{"compound": "monoclinic MgCdTe2(010) surface", "space_group": "No. 12", "system": "4.2 Å thin film", "method": "HSE06", "remark": "doubtful: it includes the strain energy of another functional's geometry", "γ_surf [J/m^2]": 0.24}
{"compound": "B2AsP", "space_group": "I-42d", "system": "(110) surface, ending in B2AsP over B2AsP", "method": "r2SCAN", "γ_surf [J/m^2]": 1.83}
{"compound": "tetragonal CoGa3(111) surface", "space_group": "No. 136", "system": "nonmagnetic calculation", "method": "r2SCAN", "γ_surf [J/m^2]": 1.06}
{"compound": "tetragonal Cu2InAlSe4(110) surface", "space_group": "No. 82", "method": "r2SCAN+rVV10", "γ_surf [J/m^2]": 1.01}
{"compound": "Cu2InAlS4", "space_group": "I-42m", "system": "(102) surface, ending in S over Cu2InAlS2", "method": "r2SCAN", "γ_surf [J/m^2]": 0.58}
{"compound": "thortveitite (Sc2Si2O7)", "space_group": "C2/m", "system": "(110) surface", "method": "r2SCAN", "γ_surf [J/m^2]": 1.04}
{"compound": "tetragonal ZnSc9N10(210) surface", "space_group": "No. 83", "method": "r2SCAN", "γ_surf [J/m^2]": 1.48}
{"compound": "triclinic CoPd5Si2(010) surface", "space_group": "No. 2", "method": "r2SCAN", "γ_surf [J/m^2]": 1.58}